Simulation summary

monoclinic Sc$_6$BiAs$_2$P$_3$ (C2/m, No. 12)
functional: DFT (r2SCAN)
C$_{11}$: 190 GPa
C$_{12}$: 39.7 GPa
C$_{13}$: 40.5 GPa
C$_{22}$: 161 GPa
C$_{23}$: 71.8 GPa
C$_{33}$: 161 GPa

Zr4B2TeSe (P-6m2)
functional: DFT (r2SCAN)
room-temperature resistivity: 40.3 μΩ·cm

monoclinic Sc$_2$CuAl$_3$ (Cm, No. 8)
functional: MACE-MPA-0 (machine-learned potential)
formation energy: -0.45 eV per atom

YSc2Ru3 (P4/mmm)
functional: DFT (r2SCAN)
formation energy: -0.45 eV per atom

crystalline Ru$_3$Os/Al$_2$O$_3$, with 4.5 interfacial O atoms per nm²
functional: DFT (r2SCAN)
remark: a learned potential made the glass
vacuum work function of the separated metal slab: 5.672 eV
unrelaxed interfacial separation energy per unit area: 1.480 J/m²

cubic Cu$_3$FeSe$_4$ (P$\bar{4}$3m, No. 215)
functional: hybrid DFT (HSE06)
calculated band gap: 0.00 eV

cubic GdAg$_2$In (111) surface (Fm$\bar{3}$m, No. 225), outermost layer a half-occupied layer of In, subsurface Ag
functional: DFT (r2SCAN)
mean of the two principal surface stresses (tension positive): 0.6 N/m

P-3m1 HfTe2(0001) on Fm-3m PrH2(111)
functional: r2SCAN+rVV10
separation work: 1.54 J/m²
d$_{min}$ (film–substrate): 3.18 Å
ΔΦ (film relative to the substrate): 1.94 eV

tetragonal BaLa$_2$MnS$_5$ (I4/mcm, No. 140)
functional: DFT (r2SCAN)
average volume of barium atoms by Bader partitioning: 26.9 Å³
average volume of lanthanum atoms by Bader partitioning: 20.4 Å³
average volume of manganese atoms by Bader partitioning: 12.9 Å³
average volume of sulfur atoms by Bader partitioning: 28.3 Å³

orthorhombic Pb$_5$Sn$_2$Te$_7$ (Immm, No. 71), Immm atomic arrangement with 43% mixed pairs
functional: MACE-MPA-0 (machine-learned potential)
ΔE relative to the Immm ordered structure (48% unlike pairs): 0.303 meV/atom

monoclinic Pt$_2$Au$_2$ZrO$_5$ (C2/m, No. 12)
functional: DFT (r2SCAN)
net magnetization: 0.00 μB per atom

triclinic YBiIrSe$_5$ (P$\bar{1}$, No. 2)
functional: r2SCAN+rVV10
net magnetization: 0.00 μB per atom